Simulation summary

[r²SCAN+rVV10] MgCd7Te8 in F-43m: Cv(50 K) = 205 J/(mol K), Cv(100 K) = 317 J/(mol K), Cv(200 K) = 374 J/(mol K), Cv(298 K) = 387 J/(mol K), Cv(600 K) = 397 J/(mol K), Cv(1000 K) = 398 J/(mol K)
[DFT-r2SCAN] BBe2F2O3Tl in R32, #155: Cv(50 K) = 39.6 J/(mol K), Cv(100 K) = 66.6 J/(mol K), Cv(200 K) = 108.9 J/(mol K), Cv(298 K) = 140.4 J/(mol K), Cv(600 K) = 190.8 J/(mol K), Cv(1000 K) = 210.6 J/(mol K)
[r²SCAN+U] AlCrO3 in R-3, #148: Cv(50 K) = 2.5 J/(mol K), Cv(100 K) = 17.0 J/(mol K), Cv(200 K) = 57.0 J/(mol K), Cv(298 K) = 83.0 J/(mol K), Cv(600 K) = 111.5 J/(mol K), Cv(1000 K) = 119.5 J/(mol K)
[r²SCAN+rVV10] Au2BaS4Sn in C2221, #20: Cv(50 K) = 80.0 J/(mol K), Cv(100 K) = 126.4 J/(mol K), Cv(200 K) = 170.4 J/(mol K), Cv(298 K) = 184.8 J/(mol K), Cv(600 K) = 195.2 J/(mol K), Cv(1000 K) = 198.4 J/(mol K)
[DFT-r2SCAN] Cl2Cs2N2O6Pb in I41/amd, #141: Cv(50 K) = 126 J/(mol K), Cv(100 K) = 187 J/(mol K), Cv(200 K) = 221 J/(mol K), Cv(298 K) = 242 J/(mol K), Cv(600 K) = 286 J/(mol K), Cv(1000 K) = 307 J/(mol K)
[r²SCAN+rVV10] Cs3Er2I9 in P63/mmc, #194: Cv(50 K) = 255 J/(mol K), Cv(100 K) = 316 J/(mol K), Cv(200 K) = 340 J/(mol K), Cv(298 K) = 344 J/(mol K), Cv(600 K) = 349 J/(mol K), Cv(1000 K) = 349 J/(mol K)
[r²SCAN+rVV10] C12H12N2O6 in P-1, #2: Cv(50 K) = 77 J/(mol K), Cv(100 K) = 138 J/(mol K), Cv(200 K) = 218 J/(mol K), Cv(298 K) = 298 J/(mol K), Cv(600 K) = 496 J/(mol K), Cv(1000 K) = 627 J/(mol K)
[DFT-r2SCAN] O8Sr3Ta2 in C2/c, #15: Cv(50 K) = 48 J/(mol K), Cv(100 K) = 118 J/(mol K), Cv(200 K) = 208 J/(mol K), Cv(298 K) = 255 J/(mol K), Cv(600 K) = 303 J/(mol K), Cv(1000 K) = 316 J/(mol K)
[DFT-r2SCAN] CsCl-type nickel monoaluminide (NiAl): Cv(50 K) = 7.0 J/(mol K), Cv(100 K) = 22.2 J/(mol K), Cv(200 K) = 38.6 J/(mol K), Cv(298 K) = 44.2 J/(mol K), Cv(600 K) = 48.4 J/(mol K), Cv(1000 K) = 49.4 J/(mol K); vs observed: heat capacity = 10.984 cal/(mol K) (298 K)
[DFT-r2SCAN] Al3Mo in C2/m, #12: Cv(50 K) = 8.0 J/(mol K), Cv(100 K) = 36.0 J/(mol K), Cv(200 K) = 72.8 J/(mol K), Cv(298 K) = 86.0 J/(mol K), Cv(600 K) = 96.0 J/(mol K), Cv(1000 K) = 98.4 J/(mol K)
[r²SCAN+rVV10] ordered Sn0.125Ge0.875Te in R3m, #160: Cv(50 K) = 26.4 J/(mol K), Cv(100 K) = 41.2 J/(mol K), Cv(200 K) = 47.4 J/(mol K), Cv(298 K) = 48.8 J/(mol K), Cv(600 K) = 49.6 J/(mol K), Cv(1000 K) = 49.8 J/(mol K)
[DFT-r2SCAN] O5S2Tb2Ti2 in I4/mmm, #139: Cv(50 K) = 35 J/(mol K), Cv(100 K) = 100 J/(mol K), Cv(200 K) = 185 J/(mol K), Cv(298 K) = 222 J/(mol K), Cv(600 K) = 258 J/(mol K), Cv(1000 K) = 268 J/(mol K)
[DFT-r2SCAN] AuC2Cs in P4/mmm, #123: Cv(50 K) = 40.8 J/(mol K), Cv(100 K) = 54.8 J/(mol K), Cv(200 K) = 71.6 J/(mol K), Cv(298 K) = 80.0 J/(mol K), Cv(600 K) = 89.6 J/(mol K), Cv(1000 K) = 94.4 J/(mol K)
[DFT-r2SCAN] BaGe3O10Y2 in P21/m, #11: Cv(50 K) = 59 J/(mol K), Cv(100 K) = 141 J/(mol K), Cv(200 K) = 245 J/(mol K), Cv(298 K) = 301 J/(mol K), Cv(600 K) = 366 J/(mol K), Cv(1000 K) = 386 J/(mol K)
[r²SCAN+rVV10] ThHTeI in R3m: Cv(50 K) = 39.6 J/(mol K), Cv(100 K) = 62.0 J/(mol K), Cv(200 K) = 73.2 J/(mol K), Cv(298 K) = 80.0 J/(mol K), Cv(600 K) = 91.6 J/(mol K), Cv(1000 K) = 96.4 J/(mol K)
[DFT-r2SCAN] In2TiO5 (indium titanate) in Pnma, #62: Cv(50 K) = 23.2 J/(mol K), Cv(100 K) = 63.2 J/(mol K), Cv(200 K) = 124.0 J/(mol K), Cv(298 K) = 154.4 J/(mol K), Cv(600 K) = 185.6 J/(mol K), Cv(1000 K) = 194.4 J/(mol K)
[DFT-r2SCAN] Ca6MnN5 in P63/mcm, #193: Cv(50 K) = 34 J/(mol K), Cv(100 K) = 115 J/(mol K), Cv(200 K) = 209 J/(mol K), Cv(298 K) = 248 J/(mol K), Cv(600 K) = 284 J/(mol K), Cv(1000 K) = 294 J/(mol K)
[DFT-r2SCAN] O9ScV3 in C2/c, #15: Cv(50 K) = 48 J/(mol K), Cv(100 K) = 109 J/(mol K), Cv(200 K) = 190 J/(mol K), Cv(298 K) = 234 J/(mol K), Cv(600 K) = 291 J/(mol K), Cv(1000 K) = 311 J/(mol K)
[r²SCAN+rVV10] CaLa2Te4 in I-42d: Cv(50 K) = 92.4 J/(mol K), Cv(100 K) = 144.9 J/(mol K), Cv(200 K) = 165.9 J/(mol K), Cv(298 K) = 170.8 J/(mol K), Cv(600 K) = 173.6 J/(mol K), Cv(1000 K) = 174.3 J/(mol K)
[DFT-r2SCAN] B2O4Yb in Pbcn, #60: Cv(50 K) = 25.9 J/(mol K), Cv(100 K) = 52.5 J/(mol K), Cv(200 K) = 84.7 J/(mol K), Cv(298 K) = 106.4 J/(mol K), Cv(600 K) = 143.5 J/(mol K), Cv(1000 K) = 161.0 J/(mol K)
[DFT-r2SCAN] NaHSO4·H2O in Cc: Cv(50 K) = 33 J/(mol K), Cv(100 K) = 69 J/(mol K), Cv(200 K) = 111 J/(mol K), Cv(298 K) = 140 J/(mol K), Cv(600 K) = 188 J/(mol K), Cv(1000 K) = 213 J/(mol K)
[r²SCAN+U] KCo(HCO2)3 (potassium cobalt formate) in C2/c, #15: Cv(50 K) = 48 J/(mol K), Cv(100 K) = 116 J/(mol K), Cv(200 K) = 174 J/(mol K), Cv(298 K) = 200 J/(mol K), Cv(600 K) = 260 J/(mol K), Cv(1000 K) = 300 J/(mol K)
[r²SCAN+rVV10] Bi2OSe2 in P4/nmm, #129: Cv(50 K) = 56.0 J/(mol K), Cv(100 K) = 88.0 J/(mol K), Cv(200 K) = 110.5 J/(mol K), Cv(298 K) = 117.5 J/(mol K), Cv(600 K) = 123.0 J/(mol K), Cv(1000 K) = 124.0 J/(mol K)
[DFT-r2SCAN] B2Bi4O9 in P21/c, #14: Cv(50 K) = 76 J/(mol K), Cv(100 K) = 150 J/(mol K), Cv(200 K) = 231 J/(mol K), Cv(298 K) = 276 J/(mol K), Cv(600 K) = 336 J/(mol K), Cv(1000 K) = 358 J/(mol K)